formula	space group	functional	result
monoclinic Na4InFe3O8	#12	PBE+U	unit cell volume 368.0 Å³; number of formula units Z 2; volume per atom 11.50 Å³
tetragonal Sc4BiSe3	#139	PET-OMat-S (machine-learned potential)	unit cell volume (Z = 2) 358.6 Å³